* VPd$_4$Pt$_3$ in Pmmn, no. 59: DFT-r2SCAN conventional cell volume (Z = 2) 236.5 Å³
* Ga4Te3SSe2 in P1: DFT-PBEsol conventional cell volume 272.9 Å³, number of atoms in the cell 10
* SeS$_5$ in C2, no. 5: optB88-vdW conventional cell volume 294.1 Å³, number of atoms in the cell 12, volume per atom 24.51 Å³
* ScCu$_4$Be in P-6m2, no. 187: DFT-r2SCAN conventional cell volume (6 atoms) 78.72 Å³, volume per atom 13.12 Å³
* Rb$_2$HgBr$_3$Cl in Cm, no. 8: DFT-PBEsol conventional cell volume (14 atoms) 479.3 Å³
* LiIn3 in Pm-3m: PW91 conventional cell volume 97.17 Å³, number of atoms in the cell 4
* Hf2Ti3Pt in R-3m: DFT-PBEsol conventional cell volume (hexagonal axes) 318.6 Å³, number of formula units Z 3
* FrLuTe$_2$ in P6$_3$/mmc, no. 194: r²SCANh conventional cell volume (Z = 2) 313.5 Å³, volume per atom 39.18 Å³
* CsPb$_3$ in Fm-3m, no. 225: DFT-r2SCAN conventional cell volume (Z = 8) 1572 Å³
* Pd2AgZn in P4/mmm: AM05 conventional cell volume 58.44 Å³, number of atoms in the cell 4
* Na$_4$HgSe$_3$ in Cc, no. 9: r²SCAN+rVV10 conventional cell volume 893.1 Å³, number of formula units Z 4
* K$_2$AgVCl$_6$ in C2/m, no. 12: r²SCAN+rVV10 conventional cell volume 508.6 Å³, number of formula units Z 2
* SnTe in R3m: r²SCAN+rVV10 conventional cell volume (hexagonal axes) 191.6 Å³, number of atoms in the cell 6
* MoSi2-type Hf$_2$Cu: optB88-vdW conventional cell volume (Z = 2) 111.4 Å³
* PuGa$_4$ in Imma, no. 74: DFT-r2SCAN conventional cell volume (Z = 4) 377.2 Å³
* NiPdTe$_3$ in P6$_3$mc, no. 186: r²SCAN+rVV10 conventional cell volume 220.3 Å³, number of formula units Z 2, volume per atom 22.03 Å³
* Ba(BF$_4$)F in P3, no. 143: r²SCAN+rVV10 conventional cell volume 94.01 Å³, number of formula units Z 1
* CsHf$_9$In$_2$Bi$_3$ in P-3m1, no. 164: r²SCAN+rVV10 conventional cell volume (30 atoms) 774.0 Å³, volume per atom 25.80 Å³
* Mg$_4$Zn$_3$ in P6$_3$/m, no. 176: DFT-r2SCAN conventional cell volume 253.7 Å³, number of atoms in the cell 14
* ZnMoN$_2$ in P6$_3$mc, no. 186: vdW-DF3-opt1 conventional cell volume (8 atoms) 83.65 Å³
* Ti$_2$S in P-3m1, no. 164: r²SCAN-L conventional cell volume 48.46 Å³, number of formula units Z 1
* Ti$_3$Co$_3$SiGe$_2$ in P-62c, no. 190: DFT-PBE conventional cell volume 243.3 Å³, number of formula units Z 2
* Mg$_2$GeSe$_4$ in Fd-3m, no. 227: DFT-HSE06 conventional cell volume 1278 Å³, number of atoms in the cell 56
* brookite (TiO$_2$): DFT-PBEsol conventional cell volume (Z = 8) 256.0 Å³